DFT results

Q: What does DFT-r2SCAN give for Mg3IrCu2 in P-3m1?
A: The shear modulus G is 44.9 GPa, the Young's modulus is 117 GPa, the Poisson's ratio is 0.30, the density is 7.26 g cm⁻³, the B is 99.1 GPa and the AU is 3.0.

Task: estimate the r²SCAN+rVV10 result for the (11-20) surface of Hf5ZnSb3 in P63/mcm.
Answer: surface energy σ 1.8 J m⁻²

Q: What does r²SCAN+rVV10 shifted to the HSE06 gap give for C14H15NO3 in #4?
A: The refractive index n along [010] at λ = 589 nm is 1.67, the refractive index at 589 nm in a direction 25° from the a axis is 1.70 and the principal index of refraction at λ = 589 nm with vibration direction 18° from c is 1.78.

Task: estimate the DFT-r2SCAN result for Zn2EuGe2 in #129.
Answer: 11 component of the elastic stiffness tensor in Voigt notation 104 GPa, 12 component of the elastic stiffness tensor in Voigt notation 57.9 GPa, 13 component of the elastic stiffness tensor in Voigt notation 43.8 GPa, 33 component of the elastic stiffness tensor in Voigt notation 132 GPa, 44 component of the elastic stiffness tensor in Voigt notation 39.2 GPa and 66 component of the elastic stiffness tensor in Voigt notation 31.6 GPa

Task: estimate the r²SCAN with HSE06 band edges result for a substitutional F impurity at the O site (F_O) in Hf2ON2 in #1 (1a site, fractional coordinates 0.52, 0.99, 0.7, growth limit where the defect forms most readily).
Answer: formation energy with the Fermi level at midgap 0.07 eV

Task: estimate the r²SCAN+rVV10 and r²SCAN result for Bi2AgYS5 in #36.
Answer: frequency of the most intense IR-active phonon 174 cm-1, integrated intensity of the strongest infrared absorption band 1801 km/mol, ΣI_IR 4572 km/mol and maximum polar LO phonon wavenumber 334 cm-1

Q: What does vdW-DF-cx give for hexagonal GaN?
A: The enthalpy of formation is -0.6 eV/atom.
In experiments on it, the formation enthalpy is -37.7 kcal/mol (standard heat of formation extracted from N2 equilibrium pressure curve, equilibrium N2 pressure).

Task: estimate the r²SCAN+U result for CrCaO3 in #2.
Answer: formation energy relative to the convex hull 56 meV atom⁻¹ and density 4.44 g cm⁻³